Calculated properties

When the Ir3Rh(111) surface (Pm-3m, cubic) (slab thickness = 4.4 Å) is calculated with MS1, the vacuum work function is 5.4 eV.
We ran DFT-r2SCAN on the hexagonal MnPtGa(11-24) surface and found that its vacuum work function is 4.4 eV.
We ran DFT-r2SCAN on the NiPtIrO6(0001) surface (P-31c, trigonal) (top layer Ni, then 3 O) and found that its vacuum work function is 4.8 eV.
We ran DFT (LDA) on the Bi3Te4(0001) surface (R-3m, rhombohedral) and found that its vacuum work function is 4.6 eV.
When the Ti3Ru3AsP2(011) surface (Pnma, orthorhombic) is calculated with r2SCAN+rVV10, the vacuum work function is 4.2 eV.
When the VW3(100) surface (Fm-3m, cubic) (top layer VW, then 2 W) is calculated with DFT-r2SCAN, the vacuum work function is 4.0 eV.
We ran r2SCAN+rVV10 on the RuCo2Ag(11-20) surface (P3m1, trigonal) (slab thickness = 7.9 Å) and found that its vacuum work function is 4.3 eV.
We ran DFT-r2SCAN on the (10-10) surface of LaPd2Ga3 (P6/mmm) (ending in Pd over 2 Ga) and found that its vacuum work function is 4.5 eV.
We ran DFT-r2SCAN on the HfCoSi(210) surface (Pnma, orthorhombic) and found that its vacuum work function is 4.4 eV.